crystal & symmetry & theory & result \\
\hline
indium(I) tetrafluoroborate & Pnma, no. 62 & r2SCAN+rVV10 & cell volume V 354.7 Å³; number of formula units Z 4 \\
Hf4N3 & R3m, no. 160 & r2SCAN meta-GGA & cell volume V (hexagonal axes) 278.0 Å³; number of atoms in the cell 21; volume per atom 13.24 Å³ \\
LaSbAs & C2/m, no. 12 & r2SCAN+rVV10 & cell volume V 330.8 Å³; number of atoms in the cell 12 \\
TaW3 & Immm, no. 71 & r2SCAN meta-GGA & cell volume V 130.6 Å³; number of formula units Z 2; volume per atom 16.33 Å³ \\
K2Na2ThO4 & C2/m, no. 12 & r2SCAN+D3(BJ)-ATM & cell volume V (18 atoms) 329.6 Å³ \\
Cu2AuSbS4 & I-42m, no. 121 & r2SCAN meta-GGA & cell volume V 330.4 Å³; number of atoms in the cell 16; volume per atom 20.65 Å³ \\
La3In2Se5 & Cmmm, no. 65 & rev-vdW-DF2 & cell volume V 576.2 Å³; number of formula units Z 2 \\
InGaNSb & Cm, no. 8 & vdW-DF-cx & cell volume V (16 atoms) 329.8 Å³; volume per atom 20.61 Å³ \\
InAl3NAs3 & P3m1 & GFN1-xTB (tight binding) & cell volume V 161.2 Å³; number of atoms in the cell 8; volume per atom 20.14 Å³ \\
NaSi & C2/c & r2SCAN meta-GGA & cell volume V (32 atoms) 757.4 Å³ \\
LaYInGe & Amm2, no. 38 & DFT (PBEsol) & cell volume V (Z = 2) 214.4 Å³ \\
CoMo3 & Immm, no. 71 & HISS & cell volume V 116.9 Å³; number of atoms in the cell 8 \\
CdP2O6 & P-31m & PET-OMat-S (machine-learned potential) & cell volume V 90.88 Å³; number of atoms in the cell 9 \\
InBP2 & R3m, no. 160 & DFT (PBE) & cell volume V (hexagonal axes) 221.9 Å³; number of formula units Z 3 \\
Zn3HgSe4 & P-43m, no. 215 & DFT (PBE) & cell volume V 201.5 Å³; number of formula units Z 1 \\
TiRhAs & Pnma, no. 62 & DFT (PBE) & cell volume V (Z = 4) 182.4 Å³; volume per atom 15.20 Å³ \\
ordered LaW2Si0.5Ge1.5C & I4mm, no. 107 & DFT (PBEsol) & cell volume V 395.4 Å³; number of atoms in the cell 24; volume per atom 16.47 Å³ \\
Cs3CrO8 & I-42m & vdW-DF2 & cell volume V 464.4 Å³; number of formula units Z 2; volume per atom 19.35 Å³ \\
YInW2N6 & I-4m2 & r2SCAN meta-GGA & cell volume V 283.6 Å³; number of formula units Z 2 \\
Tl2Au4SbBi & Fmmm, no. 69 & PET-MAD-S 1.6 (machine-learned potential) & cell volume V (Z = 4) 801.9 Å³ \\
spinel-type beryllium phosphorus nitride & - & HSEsol & cell volume V (56 atoms) 412.7 Å³; volume per atom 7.370 Å³ \\
Na3Sn2Cl7 & P1, no. 1 & r2SCAN+rVV10 & cell volume V (Z = 1) 332.4 Å³ \\
Sr3H2(BH4)2F2 & P-1 & r2SCAN meta-GGA & cell volume V 745.3 Å³; number of formula units Z 4 \\
Ag2SnWO6 & R3, no. 146 & CHGNet 0.3.0+D3(BJ) (machine-learned potential) & cell volume V (hexagonal axes) 411.9 Å³; number of atoms in the cell 30; volume per atom 13.73 Å³ \\